r2SCAN predicts that Ga4LaZn [P6/mmm] has a La 5d electron count per atom (filled states) of 2.3, an occupied La 5d band centre relative to EF of -2.31 eV, a La 4f electron count per atom (filled states) of 0.2, an occupied La 4f band centre relative to EF of -1.52 eV, a Zn 3d electron count per atom (filled states) of 10 and an occupied Zn 3d band centre relative to EF of -7.53 eV.

r2SCAN gives GeSiZr2 [P21/m] a Si 3p electron count per atom (filled states) of 2.9 and an occupied Si 3p band centre relative to EF of -3.73 eV.

r2SCAN predicts that F22O2SnZr6 [P63mc] has an O 2p electron count per atom (filled states) of 4.9, an oxygen 2p band centre (filled states only, valence band top at zero) of -1.63 eV, a F 2p electron count per atom (filled states) of 5.6 and a fluorine 2p band centre (filled states only, valence band top at zero) of -3.20 eV.

r2SCAN gives AlCu2Pd5 [Pbam] a Pd 4d electron count per atom (filled states) of 9.4, an occupied Pd 4d band centre relative to EF of -2.85 eV, a Cu 3d electron count per atom (filled states) of 9.7, an occupied Cu 3d band centre relative to EF of -2.23 eV, an Al 3p electron count per atom (filled states) of 2.0 and an occupied Al 3p band centre relative to EF of -4.11 eV.

r2SCAN predicts that NiZn4 [I4/m] has a Ni 3d electron count per atom (filled states) of 9.1, an occupied Ni 3d band centre relative to EF of -1.87 eV, a Zn 3d electron count per atom (filled states) of 10 and an occupied Zn 3d band centre relative to EF of -7.93 eV.

r2SCAN gives FePd3Pt2 [Cmmm] a Fe 3d electron count per atom (filled states) of 6.3, an occupied Fe 3d band centre relative to EF of -4.09 eV, a Pd 4d electron count per atom (filled states) of 9.3, an occupied Pd 4d band centre relative to EF of -3.01 eV, a Pt 5d electron count per atom (filled states) of 9.0 and an occupied Pt 5d band centre relative to EF of -3.16 eV.

r2SCAN+U gives Rb2PuBr2Cl4 [C2/m] a Rb 4p electron count per atom (filled states) of 6.0, a rubidium 4p band centre (filled states only, valence band top at zero) of -9.12 eV, a Pu 6d electron count per atom (filled states) of 2.3, a Pu 5f electron count per atom (filled states) of 4.9, a plutonium 5f band centre (filled states only, valence band top at zero) of -1.59 eV and a Br 4p electron count per atom (filled states) of 5.4.

r2SCAN+rVV10 gives Ba2MgZrS5 [Cmc21] a Ba 5p electron count per atom (filled states) of 6.0, a barium 5p band centre (filled states only, valence band top at zero) of -11.71 eV, a Zr 4d electron count per atom (filled states) of 2.5, a S 3p electron count per atom (filled states) of 5.1 and a sulfur 3p band centre (filled states only, valence band top at zero) of -1.69 eV.